When monoclinic Mn3Fe2Co [Cm, no. 8] is calculated with MEAM (force field), the unit-cell volume (Z = 2) is 142.1 Å³ and the volume per atom is 11.84 Å³. We ran r2SCAN+SOC on tetragonal TiVAl2 [P4/mmm, no. 123] and found that its unit-cell volume is 60.08 Å³ and its number of atoms in the cell is 4. We ran r2SCAN+U on KMoF4 [P21/c] and found that its unit-cell volume (12 atoms) is 188.0 Å³. We ran SevenNet-l3i5 (machine-learned potential) on tetragonal Mn2NiGaN [P4/mmm, no. 123] and found that its unit-cell volume (5 atoms) is 55.57 Å³ and its volume per atom is 11.11 Å³. When Pd4Cu5B [C2/m] is calculated with DFT (r2SCAN), the unit-cell volume is 254.2 Å³, the number of atoms in the cell is 20 and the volume per atom is 12.71 Å³. We ran DFT (r2SCAN) on Sr2CoO4 [I4/mmm] and found that its unit-cell volume is 178.6 Å³ and its number of formula units Z is 2. When monoclinic PdAuAg [C2, no. 5] is calculated with PET-MAD-S 1.6 (machine-learned potential), the unit-cell volume (Z = 4) is 198.7 Å³ and the volume per atom is 16.56 Å³. When orthorhombic PbBiO2Cl [Cmcm, no. 63] is calculated with rVV10, the unit-cell volume (20 atoms) is 405.0 Å³.